Zn₂Au₉Sr (I4₁/amd, no. 141) by DFT-r2SCAN -> ρλ along the worst axis 19.2 ×10⁻¹⁶ Ω m²
In₂Zn₂Ba (I4/mmm, no. 139) by DFT-r2SCAN -> ρλ along the worst axis 17.7 ×10⁻¹⁶ Ω m²